crystal	symmetry	theory	wavelength of the dip in R(λ) [nm]	R at the reflectance dip [%]
Bi2KCl8	Cmmm, orthorhombic	r2SCAN+rVV10	650	10
Sr2Cu6GaAl	R-3m	r2SCAN meta-GGA	720	68
In5Mg6Sb	P2/m, monoclinic	r2SCAN meta-GGA	660	74
AlVZr	P4mm, tetragonal	r2SCAN meta-GGA	440	53
Zn4Ag3Cu	P4/mmm, tetragonal	r2SCAN meta-GGA	420	56
PdSi2P3	Imm2, orthorhombic	r2SCAN meta-GGA	650	36
Zn3PdSr2	Pmm2, orthorhombic	r2SCAN meta-GGA	650	61
CaY4Zn5	P4/mmm	r2SCAN meta-GGA	430	48
Bi4GaIn15	P4/mmm, tetragonal	r2SCAN+rVV10	610	80
CuRuZr2	P4/mmm, tetragonal	r2SCAN meta-GGA	410	45
Ag2CaSr	P4/mmm, tetragonal	r2SCAN meta-GGA	670	45
CrMn2Ge	F-43m, cubic	r2SCAN meta-GGA	460	38
AlPd2Y	P63/mmc, hexagonal	r2SCAN meta-GGA	490	27
Zn8Al	I4/mmm	r2SCAN meta-GGA	470	74
GaZn2Mn	I4/mmm, tetragonal	r2SCAN meta-GGA	670	49
AlAgY2	Fm-3m, cubic	r2SCAN meta-GGA	400	40
In4Rb	I4/mmm, tetragonal	r2SCAN meta-GGA	410	52
Pd3W	Pmmn, orthorhombic	r2SCAN meta-GGA	620	59
Mg3Ir2Ga	Fd-3m	r2SCAN meta-GGA	500	49
Zr4Ta3	P6/mmm	r2SCAN meta-GGA	510	56
La3BC2Br2	Pnma, orthorhombic	r2SCAN meta-GGA	610	17
AcY2LaSe4	P2/m, monoclinic	r2SCAN+rVV10	410	6
L12 HfAl3	Pm-3m	r2SCAN meta-GGA	570	45
Cu5La	F-43m, cubic	r2SCAN meta-GGA	440	48
CaIrSi	P4/nmm	r2SCAN meta-GGA	390	30
La2SrSbN	P4/mmm, tetragonal	r2SCAN+rVV10	570	10
Au5Ca4Sr	P4/mmm, tetragonal	r2SCAN meta-GGA	520	32
AgPd2Mg3Y3	P-62m, hexagonal	r2SCAN meta-GGA	420	48
ZnPdLaGe2	I-4m2, tetragonal	r2SCAN meta-GGA	600	48
Cu2PdTi	Pmmn, orthorhombic	r2SCAN meta-GGA	430	48
SnAl3Ca2	R-3m, rhombohedral	r2SCAN meta-GGA	480	54
Sn3InPd4La2	P-4m2, tetragonal	r2SCAN meta-GGA	440	30